compound & method & remark & result \\
\hline
cubic Pt (111)/hexagonal Ti2GaN (0001) junction & r2SCAN+rVV10 & - & work of separation 6.55 J m-2; smallest cross-interface atomic separation 2.40 Å; work function difference (Pt minus Ti2GaN) 0.873 eV \\
tetragonal Zr5Te4 (100)/cubic ZnS (110) junction & r2SCAN+rVV10 & this method failed a lab check: work of separation & work of separation 0.618 J m-2 \\
tetragonal HfSiS (001)/hexagonal Hf5Si3 (10-10) junction & r2SCAN+rVV10 & - & work of separation 2.44 J m-2; smallest cross-interface atomic separation 2.42 Å; work function difference (HfSiS minus Hf5Si3) 0.98 eV \\
cubic RuAl (110)/rhombohedral Al2O3 (01-12) junction & r2SCAN+rVV10 & this method failed a lab check: work of separation & work of separation 1.37 J m-2 \\
rhombohedral Bi (0001)/cubic Cu (111) junction & r2SCAN+rVV10 & - & work of separation 1.23 J m-2; smallest cross-interface atomic separation 2.62 Å; work function difference (Bi minus Cu) -0.77 eV \\
F-43m CdTe(110) on Fddd BaAu2P4(001) & r2SCAN+rVV10 & - & work of separation 0.54 J m-2; smallest cross-interface atomic separation 2.53 Å \\
cubic RbCl (100)/trigonal AgScSe2 (0001) junction, coincidence cell 2 & r2SCAN+rVV10 & - & work of separation 0.644 J m-2; smallest cross-interface atomic separation 2.46 Å; interfacial dipole energy -0.544 eV \\
Ta-terminated Ta2AlC (0001) covered by Mg (0001) & r2SCAN+rVV10 & - & work of separation 3.14 J m-2; min(W_sep, 2γ_metal) 1.33 J m-2; contact angle (CA) 0 °; metal–substrate distance 2.45 Å \\
R-3m BaSiF6(11-20) on P-3m1 Mg3Sb2(0001) & r2SCAN+rVV10 & - & work of separation 0.53 J m-2; smallest cross-interface atomic separation 2.01 Å; interfacial dipole energy -0.29 eV \\
F-43m BeTe(110) on P42/mnm GeO2(110) & r2SCAN+rVV10 & - & work of separation 0.570 J m-2; smallest cross-interface atomic separation 1.56 Å; interfacial dipole energy -0.407 eV \\
cubic Si (111)/orthorhombic Ag3PS4 (010) junction & r2SCAN+rVV10 & - & work of separation 1.48 J m-2; smallest cross-interface atomic separation 2.13 Å; interfacial dipole energy -0.532 eV \\
Pt(001) on TiSi2(001) (C49 structure) & r2SCAN+rVV10 & this method failed its lab check & work of separation 5.10 J m-2; min(W_sep, 2γ_metal) 5.00 J m-2; contact angle (CA) 0 ° \\
hexagonal Nb2AlC (0001)/cubic MgO (100) junction & r2SCAN+rVV10 & this method failed a lab check: work of separation & work of separation 0.928 J m-2 \\
hexagonal Co (0001)/cubic GaP (111)B junction & r2SCAN+rVV10 & this method failed a lab check: work of separation & work of separation 2.90 J m-2 \\
Co(0001) on HfO2(210) (polar orthorhombic hafnia structure) & r2SCAN+rVV10 & this method failed a lab check: a work of adhesion's change between two substrates & work of separation 1.42 J m-2; min(W_sep, 2γ_metal) 1.42 J m-2; contact angle (CA) 116 ° \\
rhombohedral Ge4As2Te7 (0001)/cubic PbF2 (111) junction & r2SCAN+rVV10 & - & work of separation 0.35 J m-2; smallest cross-interface atomic separation 3.51 Å; interfacial dipole energy 0.08 eV \\
cubic YRh2 (111)/hexagonal MgMoN2 (0001) junction & r2SCAN+rVV10 & this method failed a lab check: work of separation & work of separation 3.34 J m-2 \\
hexagonal Cr2AlC (0001)/orthorhombic SnS (100) junction & r2SCAN+rVV10 & this method failed a lab check: work of separation & work of separation 2.45 J m-2 \\
cubic HfO2 (111)/cubic NaF (100) junction & r2SCAN+rVV10 & - & work of separation 0.745 J m-2; smallest cross-interface atomic separation 2.11 Å; interfacial dipole energy 2.60 eV \\
cubic RuTe2 (100)/monoclinic Y2SiO5 (10-1) junction & r2SCAN+rVV10 & - & work of separation 0.61 J m-2; smallest cross-interface atomic separation 2.35 Å; interfacial dipole energy -0.13 eV \\
orthorhombic InVO4 (010)/trigonal Te (10-10) junction & r2SCAN+rVV10 & - & work of separation 0.52 J m-2; smallest cross-interface atomic separation 3.06 Å; interfacial dipole energy 1.69 eV \\
cubic Co2MnGa (111)/monoclinic Pt6Si5 (001) junction & r2SCAN+rVV10 & - & work of separation 4.53 J m-2; smallest cross-interface atomic separation 2.14 Å; work function difference (Co2MnGa minus Pt6Si5) -1.02 eV \\
rhombohedral Ni3Se2 (10-11)/cubic BaZrO3 (100) junction & r2SCAN+rVV10 & this method failed a lab check: work of separation & work of separation 0.910 J m-2 \\
rhombohedral InF3 (01-12)/trigonal Se (10-10) junction, coincidence cell 2 & r2SCAN+rVV10 & - & work of separation 0.350 J m-2; smallest cross-interface atomic separation 2.64 Å; interfacial dipole energy 0.995 eV \\
cubic ScPd3 (111)/hexagonal Ru (0001) junction, coincidence cell 2 & r2SCAN+rVV10 & - & work of separation 4.00 J m-2; smallest cross-interface atomic separation 2.54 Å; work function difference (ScPd3 minus Ru) -0.628 eV \\
cubic InAs (110)/hexagonal MoTe2 (0001) junction & r2SCAN+rVV10 & - & work of separation 0.27 J m-2; smallest cross-interface atomic separation 3.51 Å; interfacial dipole energy 0.13 eV \\
bilayer TaOsSe4 & r2SCAN+rVV10 & this method failed a lab check: work of separation & work of separation 0.354 J m-2 \\
monoclinic ScAl3N4 (010) [wurtzite (11-20)]/orthorhombic PtF4 (110) junction & r2SCAN+rVV10 & - & work of separation 2.79 J m-2; smallest cross-interface atomic separation 1.72 Å; interfacial dipole energy -4.21 eV \\
tetragonal ZnGa2Se4 (100)/orthorhombic ZnGeN2 (010) junction & r2SCAN+rVV10 & - & work of separation 0.45 J m-2; smallest cross-interface atomic separation 2.52 Å; interfacial dipole energy -0.76 eV \\
cubic HfRu (110)/orthorhombic Sc2Se3 (001) junction & r2SCAN+rVV10 & this method failed a lab check: work of separation & work of separation 1.83 J m-2 \\
hexagonal Ru (0001)/hexagonal YGa2 (0001) junction & r2SCAN+rVV10 & - & work of separation 3.71 J m-2; smallest cross-interface atomic separation 2.46 Å; work function difference (Ru minus YGa2) 0.73 eV \\
Ti-terminated TiB2 (0001) covered by In (101) & r2SCAN+rVV10 & - & work of separation 3.11 J m-2; min(W_sep, 2γ_metal) 1.03 J m-2; contact angle (CA) 0 °; metal–substrate distance 2.33 Å \\